Calculated properties

Task: estimate the HSE06 + spin-orbit coupling result for positive charge carriers (holes) in La3YO6 (#206).
Answer: highest power factor over relaxation time (300 K) 3.7 ×10¹⁰ W/(m K² s), highest power factor over relaxation time (600 K) 6.4 ×10¹⁰ W/(m K² s) and highest power factor over relaxation time (900 K) 8.0 ×10¹⁰ W/(m K² s)

Q: What does r2SCAN+rVV10 give for Ba2PtZn (#160)?
A: The mean Bader basin volume (Ba) is 46.2 Å³, the mean Bader basin volume (Pt) is 33.6 Å³ and the mean Bader basin volume (Zn) is 20.7 Å³.

Task: estimate the PBEsol result for the (101) surface of CuSn4 (P4/nbm) (8.6 Å film).
Answer: work function 4.08 eV

Q: What does r2SCAN give for PtCuIn4 (#123)?
A: The energy of formation is -0.34 eV per atom.

Q: What does r2SCAN give for Y2TeO6 (#14) (at 600 K)?
A: The median free path (heat carriers) is 15 nm, the median speed (heat carriers) is 2.9 km/s and the median lifetime (heat carriers) is 4.3 ps.

Q: What does HISS give for V4Co3Pd3 (#6)?
A: The net moment is 1.21 μB per atom.

Q: What does HSE06 give for In2GaTiBr6 (#2)?
A: The calculated least direct gap is 2.20 eV.

Q: What does r2SCAN give for MnGaSn(001) surface (#139) (top layer Sn, then Ga)?
A: The work function is 4.66 eV.

Task: estimate the PBE0 result for the complex formed by Y incorporated on the Al sublattice and C incorporated on the N sublattice in aluminum nitride (remark: C_N–Y_Al(+4) may not be converged).
Answer: transition level above valence band (+4/+3) 0.75 eV

Q: What does r2SCAN give for ZnPdScO4 (#15)?
A: The mean Bader charge (Zn) is 1.35 e, the mean Bader charge (Pd) is 1.21 e, the mean Bader charge (Sc) is 2.09 e and the mean Bader charge (O) is -1.16 e.

Task: estimate the r2SCAN+rVV10 result for CsTbSiS4 (#19) (at 600 K).
Answer: lattice thermal conductivity within one 100 nm grain (a) 0.54 W/(m K), lattice thermal conductivity within one 100 nm grain (b) 0.78 W/(m K) and lattice thermal conductivity within one 100 nm grain (c) 0.28 W/(m K)

Task: estimate the r2SCAN+rVV10 result for K2NaAgCl4 (#74).
Answer: energy of formation -1.82 eV per atom

Task: estimate the r2SCAN result for Ca5Ga4Al (P4/mmm).
Answer: resistivity times mean free path along worst axis 13.0 ×10⁻¹⁶ Ω m²

Q: What does r2SCAN+rVV10 give for the (100) surface of NaGaBr4 (Pnma) (ending in 2 Br over Na)?
A: The tensile surface stress averaged over directions is 0.0 N/m.

Task: estimate the r2SCAN result for Ba3YPd2O9 (#194).
Answer: log moment slope with log volume 0.20 and hydrostatic bulk modulus 118 GPa

Q: What does r2SCAN give for V4Mo (#166)?
A: The density is 7.27 g/cm³.

Q: What does r2SCAN give for SrRh2GaSn (#129)?
A: The absorption of a small sphere in water (400 to 700 nm) is 22 μm²/μm³ and the absorption of a small sphere in water (700 to 1350 nm) is 5.8 μm²/μm³.

Task: estimate the r2SCAN result for BaMnIrAs2 (I-4m2).
Answer: shear modulus 33.9 GPa, Young's modulus 88.2 GPa, Poisson ratio 0.30, density 8.21 g/cm³, hydrostatic bulk modulus 73.2 GPa and universal anisotropy index 0.43

Task: estimate the r2SCAN+rVV10 result for Rb2KInCl4 (#10).
Answer: mean electron mass 0.71 electron masses

Task: estimate the r2SCAN+rVV10 with HSE06 band edges result for an Ag-site vacancy in Ag3SbSe2S2 (#5) (site 4c at 0.22 0.34 0.27, in the growth that favours it most).
Answer: formation energy with Fermi level in mid gap 0.52 eV

Q: What does r2SCAN+rVV10 give for strontium zirconate(010) surface (#63)?
A: The surface energy is 1.45 J/m².

Q: What does r2SCAN+U ΔSCF, scaled to measurement give for Ba2YAlO5 (P21/m)?
A: The estimated energy of Ce³⁺'s lowest 4f-5d absorption is 2.83 eV.

Task: estimate the HSE06 result for Rb3NaTe2 (#31).
Answer: energy of formation -1.07 eV per atom

Q: What does r2SCAN with HSE06 band edges give for AgMoO2(PO4) (P21/c)?
A: The n type limit below conduction band is 0.84 eV.

Task: estimate the r2SCAN result for MnIr6Al5(100) surface (#65) (top layer MnIr6Al5, then MnIr6Al5).
Answer: tensile surface stress averaged over directions 4.4 N/m

Task: estimate the r2SCAN result for Na3Sc3HfO8 (R-3m).
Answer: electrons per atom (filled shells, Sc 3d) 1.2, band centre from the valence band top (filled shells, Sc 3d) -2.09 eV, electrons per atom (filled shells, Hf 5d) 1.8, band centre from the valence band top (filled shells, Hf 5d) -2.69 eV, electrons per atom (filled shells, O 2p) 5.0 and band centre from the valence band top (filled shells, O 2p) -1.59 eV

Task: estimate the r2SCAN result for AgCuPO4 (P21/c).
Answer: elastic constant (C11) 122 GPa, elastic constant (C12) 94.0 GPa, elastic constant (C13) 72.2 GPa, elastic constant (C22) 207 GPa, elastic constant (C23) 86.9 GPa and elastic constant (C33) 117 GPa

Task: estimate the r2SCAN+U result for a neutral vanadium-site vacancy in Magnéli phase V6O11 (site 2i at 0.19 0.8 0.06, V-rich).
Answer: change of net moment -5 μB

Task: estimate the PET-MAD-S 1.6+D3(BJ) (machine-learned potential) result for BeCd3S2Se2 (R3m).
Answer: energy of formation -0.80 eV per atom

Q: What does r2SCAN give for MgPd3 (I4/mmm)?
A: The field gradient Vzz (Mg) is -0.06 ×10²¹ V/m², the field gradient's asymmetry (Mg) is 0.00, the quadrupole coupling size (Mg) is 0.289 MHz and the highest NQR line (Mg) is 0.087 MHz.

Q: What does r2SCAN give for dizirconium silicide (#189)?
A: The plasma frequency is 2.72 eV, the rms Fermi velocity is 3.26 ×10⁵ m/s, the resistivity times mean free path is 23.5 ×10⁻¹⁶ Ω m², the lowest plasma frequency is 1.77 eV, the highest plasma frequency is 3.99 eV and the resistivity times mean free path along best axis is 11.1 ×10⁻¹⁶ Ω m².

Task: estimate the r2SCAN with HSE06 band edges result for S on O's site in Ag2(NO3)Br (Pnma) (site 8d at 0.07 0.04 0.62, in equilibrium with the phases into which the crystal would decompose) (remark: further charges may be stable; By its imaginary polar vibration the perfect crystal would distort at 0 K, and these numbers are for the undistorted form).
Answer: formation energy with Fermi level in mid gap 7.19 eV